First-principles data

HSE06 predicts that ordered Cd0.125Hg0.375Zn0.5Se (P3m1) has a mean atomic volume of 26.2 Å³ per atom.

r2SCAN predicts that Mg2Ga7Al2 (P-1) has a zz component of the Mg electric-field-gradient tensor in its principal axis system of 1.05 ×10²¹ V/m², a quadrupole asymmetry parameter for magnesium of 0.89, a Mg NQCC (absolute value) of 5.05 MHz, a highest-frequency Mg NQR line of 1.36 MHz, a zz component of the Al electric-field-gradient tensor in its principal axis system of 0.89 ×10²¹ V/m² and a quadrupole asymmetry parameter for aluminum of 0.72.

r²SCAN+rVV10 predicts that GdBrF2 (R-3m) has a Curie temperature TC of 2.4 K, a TMF of 4.3 K, a Curie–Weiss temperature of 4.3 K and an energy width of the spin-wave spectrum of 0.43 meV.

r2SCAN predicts that LaMgPdZn2 (Imm2) has a mean atomic volume of 20.6 Å³ per atom.

PBEsol gives Fe4Co6MnPd5 (P-1) a magnetic moment per atom of 1.62 μ_B/atom.

r²SCAN with HSE06 band edges gives V_{Sr} in tetragonal strontium molybdate(VI) (remark: further charges may be stable) a donor level (1+/0) below Ec of 4.25 eV, a double acceptor level (1−/2−) above Ev of 1.48 eV and a double acceptor level (1−/2−) below Ec of 3.77 eV.

r²SCAN+rVV10 predicts that CuSe2(010) [Pnnm] on Ca2Nb2O7(110) [Fd-3m] (remark: this method failed a lab check: work of separation) has a work of separation of 0.48 J/m^2.

r²SCAN and r²SCAN+rVV10 predicts that Cu2MgSiTe3S (Cm) has a low-frequency dielectric constant of 10.4.

r²SCAN+rVV10 predicts that C10H4Cl2N2S (P-1) has a shear modulus of elasticity of 6.3 GPa, a modulus of elasticity of 16.0 GPa, a lateral contraction ratio ν of 0.28, a density of 1.81 g cm⁻³, a bulk modulus (K) of 12.0 GPa and an elastic anisotropy (universal index) of 4.2.

r²SCAN+U gives the (100) surface of Cs3MnF7 (P4/mbm) (Cs-terminated, with F beneath, from the bulk band edges) a valence band maximum below the vacuum level of 6.06 eV.

r²SCAN+SOC gives holes in BaLaAgO3 (P21/m) a (S²σ/τ)_max at T = 300 K of 18 ×10¹⁰ W/(m K² s), a (S²σ/τ)_max at T = 600 K of 26 ×10¹⁰ W/(m K² s) and a (S²σ/τ)_max at T = 900 K of 28 ×10¹⁰ W/(m K² s).

r²SCAN+U predicts that Nd2Mn2O7 (P21) has a shear modulus of elasticity of 85 GPa and a modulus of elasticity of 218 GPa.

r²SCAN with HSE06 band edges predicts that Mn_{Zr} in Bi2PdZrO6 (C2) (remark: further charges may be stable; Its formation energy is below zero at every Fermi level, so either the crystal takes up this defect in bulk, or a competing phase that would limit it isn't listed) has a PL FWHM (300 K, hole capture, initial charge -1) of 0.47 eV.

r2SCAN gives La4Ga3Ge (Pmm2) a La 5d partial density of states at the Fermi level per eV per La atom of 0.78, a La 4f partial density of states at the Fermi level per eV per La atom of 0.060, a Ga 4s partial density of states at the Fermi level per eV per Ga atom of 0.012, a Ga 4p partial density of states at the Fermi level per eV per Ga atom of 0.37, a Ge 4s partial density of states at the Fermi level per eV per Ge atom of 0.008 and a Ge 4p partial density of states at the Fermi level per eV per Ge atom of 0.13.

r2SCAN gives HfPdAg (I4mm) (+1% uniaxial strain along [110]) a N(E) within ~0.2 eV of EF of 0.341 states/eV per atom, a mean carrier speed at the Fermi energy of 5.699 10⁵ m/s, an E_strain of 1.177 meV atom⁻¹ and a uniaxial stress (tension positive) of 2.284 GPa.

r2SCAN gives La6TiRu2N9 (Immm) a calculated energy band gap of 0.00 eV.

r2SCAN gives ordered CuGaSe1.5S0.5 (C2) (at 300 K) an a-axis lattice thermal conductivity of a single 100 nm grain of 3.0 W m⁻¹ K⁻¹, a lattice contribution to the thermal conductivity along b within one grain of size 100 nm of 3.0 W m⁻¹ K⁻¹ and a lattice thermal conductivity along the c axis within a single 100 nm grain of 2.8 W m⁻¹ K⁻¹.

r2SCAN gives kotoite (trimagnesium diborate) a valence-band separation Ev1 − Ev2 of 0.00 eV.

r²SCAN+U predicts that Li3Mg2PuO6 (C2/m) has a mean atomic volume of 10.2 Å³ per atom.

PBEsol predicts that CuAu2In4 (R-3m) has an enthalpy of formation of -0.16 eV per atom.

r2SCAN gives Sr3Rh2Zn2 (Pbcm) a zz component of the Rh electric-field-gradient tensor in its principal axis system of -7.53 ×10²¹ V/m² and a quadrupole asymmetry parameter for rhodium of 0.77.

r²SCAN+D3(BJ) predicts that the (001) surface of inverse perovskite Ba3GeO (Pnma) (14.9 Å film) has a valence band maximum below the vacuum level of 1.72 eV.

r²SCAN+rVV10 gives NaLa2AgSe4 (P2/m) an electron band mass of 0.74 m₀.

r2SCAN predicts that ordered In0.75Al0.25As (P-43m) has a one-dimensional √⟨u²⟩ for Al at 0 K of 5.3 pm, a one-dimensional √⟨u²⟩ for Al at 300 K of 9.9 pm, a one-dimensional √⟨u²⟩ for As at 0 K of 4.2 pm, a one-dimensional √⟨u²⟩ for As at 300 K of 9.6 pm, a one-dimensional √⟨u²⟩ for In at 0 K of 4.1 pm and a one-dimensional √⟨u²⟩ for In at 300 K of 10.6 pm.

AM05 predicts that Sr2YBiO6 (C2/m) (remark: doubtful) has a hole conductivity effective mass (directional harmonic mean) of 1.689 m₀.

r²SCAN+rVV10 gives CoC6O2N6H8 (C2/m) an absolute difference between majority- and minority-spin VBM energies of 0.95 eV and an opposite-spin CBM relative to the overall CBM of 2.40 eV.

r2SCAN gives ZrCu7Al5 (Imm2) a mean net atomic charge of Zr from Bader analysis of 1.44 e, a mean net atomic charge of Cu from Bader analysis of -0.89 e and a mean net atomic charge of Al from Bader analysis of 0.96 e.

PET-MAD-S 1.6 (machine-learned potential) gives Hf4C2AsSe (P-6m2) an enthalpy of formation of -1.26 eV per atom.

r2SCAN gives Ni3Sb (Pm-3m) an intraband plasma frequency of 4.25 eV, an rms band velocity at the Fermi level of 3.23 ×10⁵ m/s, a ρλ of 9.84 ×10⁻¹⁶ Ω m² and a spin polarization of the current of 43 %.

r²SCAN+rVV10 predicts that SrGa4(112) [I4/mmm] on HfS2(0001) [P-3m1] (remark: this method failed a lab check: work of separation) has a work of separation of 0.62 J/m^2.

r2SCAN predicts that ScRh5In4 (P4/mmm) has an absorptive part of the interband relative permittivity at 0.5 eV of 29, an absorptive part of the interband relative permittivity at 0.75 eV of 38, an absorptive part of the interband relative permittivity at 1 eV of 32, an absorptive part of the interband relative permittivity at 1.25 eV of 23, an absorptive part of the interband relative permittivity at 1.5 eV of 18 and an absorptive part of the interband relative permittivity at 2 eV of 16.

r²SCAN+rVV10 predicts that ZnInSbTe (R3m) has an enthalpy of formation of -0.32 eV per atom.